Simulation summary

As4S3O (P1) was studied in r²SCAN+D3(BJ), where its conventional cell volume (8 atoms) equals 178.5 Å³ and its volume per atom equals 22.31 Å³.

Within rev-vdW-DF2, BeB2C2 (Pmmn) is found to have a conventional cell volume of 155.2 Å³ and a number of formula units Z of 4.

Within hybrid DFT (HSE06), Mn2WSi (Cmmm) is found to have a conventional cell volume of 94.49 Å³ and a number of formula units Z of 2.

V2Ta3S8 (C2/m) was studied in DFT (PBEsol), where its conventional cell volume (26 atoms) equals 447.0 Å³.

Within DFT (r2SCAN), Al5FeZr (P4/mmm) is found to have a conventional cell volume (Z = 1) of 113.4 Å³ and a volume per atom of 16.20 Å³.

Within DFT (r2SCAN), PdCoRh2Sc4 (R-3m) is found to have a conventional cell volume (hexagonal axes) of 395.6 Å³, a number of atoms in the cell of 24 and a volume per atom of 16.48 Å³.

Al2GaInSe6 (Cm) was studied in DFT (PBE), where its conventional cell volume equals 517.1 Å³ and its number of formula units Z equals 2.

Y2CoCH2 (Immm) was studied in DFT (r2SCAN), where its conventional cell volume equals 160.8 Å³ and its number of formula units Z equals 2.

CaSc2Cu9 (R-3m) was studied in DFT (r2SCAN), where its conventional cell volume (hexagonal axes, 36 atoms) equals 527.8 Å³.

SnZrS4 (P2/m) was studied in r²SCAN+D3(BJ), where its conventional cell volume equals 138.0 Å³ and its number of formula units Z equals 1.

Within GFN1-xTB (tight binding), Si8C3Ge5 (Cm) is found to have a conventional cell volume (Z = 2) of 590.6 Å³.

Within MACE-MPA-0 (machine-learned potential), In6LaLi (P4/mmm) is found to have a conventional cell volume of 204.3 Å³ and a number of atoms in the cell of 8.

Within hybrid DFT (HSE06), Al3Ni3Co2 (P4/mmm) is found to have a conventional cell volume of 89.90 Å³ and a number of formula units Z of 1.

Within DFT (r2SCAN), PuPa2Ce3P6 (C2/m) is found to have a conventional cell volume of 578.9 Å³, a number of atoms in the cell of 24 and a volume per atom of 24.12 Å³.

Within DFT (r2SCAN), Sr3Ag2Au3 (Cmcm) is found to have a conventional cell volume of 841.9 Å³ and a number of formula units Z of 4.

CrP2 (P63/mmc) was studied in B3LYP, where its conventional cell volume equals 88.09 Å³ and its number of formula units Z equals 2.